We ran r2SCAN on Y4GeAs2 (space group #122) and found that its second-order elastic constant C11 is 141 GPa, its second-order elastic constant C12 is 40.8 GPa, its second-order elastic constant C13 is 44.8 GPa, its second-order elastic constant C33 is 145 GPa, its second-order elastic constant C44 is 30.4 GPa and its second-order elastic constant C66 is 32.3 GPa.
We ran r2SCAN+rVV10 on YCa3Sb2 (space group #71) and found that its second-order elastic constant C44 is 25.7 GPa, its second-order elastic constant C55 is 27.6 GPa and its second-order elastic constant C66 is 35.4 GPa.
When Ba2Ag4Zn3Al (space group P-4m2) is calculated with r2SCAN, the second-order elastic constant C11 is 82.6 GPa, the second-order elastic constant C12 is 24.9 GPa, the second-order elastic constant C13 is 47.9 GPa, the second-order elastic constant C33 is 61.5 GPa, the second-order elastic constant C44 is 20.5 GPa and the second-order elastic constant C66 is 1.7 GPa.
When Ba5Si2N6 (space group P212121) is calculated with r2SCAN, the second-order elastic constant C44 is 21.7 GPa, the second-order elastic constant C55 is 23.5 GPa and the second-order elastic constant C66 is 28.3 GPa.
When HfZrMo4 (space group F-43m) is calculated with r2SCAN, the second-order elastic constant C11 is 278 GPa, the second-order elastic constant C12 is 162 GPa and the second-order elastic constant C44 is 72.3 GPa.
When Pd2Ni3Nb (space group #65) is calculated with r2SCAN, the second-order elastic constant C11 is 293 GPa, the second-order elastic constant C12 is 167 GPa, the second-order elastic constant C13 is 175 GPa, the second-order elastic constant C22 is 298 GPa, the second-order elastic constant C23 is 172 GPa and the second-order elastic constant C33 is 271 GPa.
We ran r2SCAN+rVV10 on ZrSnSe3 (space group C2/m) and found that its second-order elastic constant C46 is -5.3 GPa.
When PtZn4 (space group I4/m) is calculated with r2SCAN, the second-order elastic constant C16 is -4.4 GPa.